1. ZnCuPd₄Ni₂ [P4/mmm]: r2SCAN density ρ 10.48 g/cm³, formation energy with respect to competing phases 61 meV atom⁻¹, cohesive energy of the solid 4.04 eV per atom, density of states at the Fermi energy 0.71 per eV per atom
2. Mn₂NaRbAs₂ [P4/nmm]: r2SCAN formation enthalpy -0.7 eV per atom
3. La2Hg2Cd12Zn3 [R-3m]: PBEsol, at 300 K with vibrations PBEsol volume at 300 K including vibrational effects 21.34 Å^3/atom
4. SnCu₄P₁₀ [R3m], temperature: 300: Boltzmann equation in PET-MAD, on a structure that the potential relaxed and DFT didn't relative weight of the Wigner coherence term in κ_lat at 300 K (BTE with an ML interatomic potential) 6 %, τ_4ph⁻¹/τ_tot⁻¹ for heat-carrying phonons at T = 300 K (machine-learned potential, Boltzmann equation) 18 %, phonon mean free path at 50% cumulative lattice thermal conductivity at 300 K (BTE, machine-learning potential) 9.6 nm